1. Zr2CuSb3 [P21/m]: r2SCAN+rVV10 ω_p,mid/ω_p,max (principal values) 0.97, flat-surface solar absorptance 49 %, luminous transmittance in daylight (10 nm film) 24 %, plasmonic quality factor −ε_1/ε_2 at 1064 nm 0.00, R at 1064 nm 54 %, polarization-dependent reflectance difference (1064 nm) 18 points